Al8As7N (space group F-43m) by PET-OMat-S (machine-learned potential) → volume of the conventional unit cell 1375 Å³, number of atoms in the cell 64, volume per atom 21.48 Å³